r2SCAN run on zircon-type samarium vanadate finished: cell volume (Z = 4) = 336.7 Å³, volume per atom = 14.03 Å³
PET-OMat-S (machine-learned potential) run on hexagonal titanium dicarbide (space group P6/mmm) (remark: doubtful: it relaxed to a cell whose proportions differ from the given one's by over 8%) finished: conventional cell volume (3 atoms) = 25.36 Å³
PBEsol run on tetragonal SrNiSi (space group P4/nmm) finished: unit cell volume (6 atoms) = 135.0 Å³
HSE06 run on tetragonal V8Pd (space group I4/mmm) finished: unit cell volume (Z = 2) = 237.1 Å³, volume per atom = 13.17 Å³
PBEsol run on hexagonal Tm6ZnSb2 (space group P-62m) finished: conventional cell volume = 227.3 Å³, number of formula units Z = 1
r2SCAN run on monoclinic Hf2V3P2 (space group C2/m) finished: unit cell volume (Z = 2) = 210.4 Å³
r2SCAN+D3(BJ) run on Hf3AgGa2 (space group P4/mmm) finished: unit cell volume (Z = 1) = 108.5 Å³
PBE run on orthorhombic germanium (space group Cmcm) finished: cell volume V = 191.7 Å³, number of atoms in the cell = 8
r2SCAN run on rhombohedral SrNi2Zn (space group R-3m) finished: unit-cell volume (hexagonal axes) = 231.1 Å³, number of formula units Z = 3
r2SCANh run on tetragonal Ag2AlTe2I (space group I-4m2) finished: volume of the conventional unit cell = 385.1 Å³, number of atoms in the cell = 12, volume per atom = 32.09 Å³
MACE-MPA-0 (machine-learned potential) run on orthorhombic europium diselenide (space group Immm) finished: conventional cell volume = 337.3 Å³, number of formula units Z = 4
PET-OMat-S (machine-learned potential) run on hexagonal Y4C2SbAs (space group P-6m2) finished: cell volume V = 170.2 Å³, number of atoms in the cell = 8
r2SCANh run on monoclinic Na2BaSr6Si2S7 (space group P2_1/m) finished: cell volume V (Z = 4) = 1981 Å³
r2SCAN run on triclinic CuGaClBr3 (space group P1) finished: volume of the unit cell = 172.3 Å³, number of atoms in the cell = 6
r2SCAN+rVV10 run on cubic ordered InAs0.25P0.75 (space group P-43m) finished: volume of the conventional unit cell = 209.0 Å³, number of atoms in the cell = 8, volume per atom = 26.13 Å³
PBEsol run on orthorhombic Pb2SnSe2Te (space group Immm) (remark: doubtful: it relaxed to a cell whose proportions differ from the given one's by over 8%) finished: unit cell volume (Z = 2) = 351.0 Å³